According to r²SCAN + SOC, Sr5PoSe4 (I4/m) has a valence-band spin-splitting energy of 0.00 meV, a spin-splitting coefficient α_VB of 0.00 eV Å, a SOC-induced conduction-band spin splitting of 0.00 meV and a coefficient α of the linear-in-k spin splitting in the conduction band of 0.00 eV Å.
According to r²SCAN + SOC, lapieite (CuNiSbS3) has a valence-band spin-splitting energy of 23 meV and a SOC-induced conduction-band spin splitting of 12 meV.